orthorhombic Pd5RbSb3 in Cmcm, #63
functional: r2SCAN meta-GGA
net magnetic moment: 0.00 μB/formula unit

monoclinic ZnAg16Ca7Se16 in C2, #5
functional: r2SCANh
magnetic moment per formula unit: 0.00 μB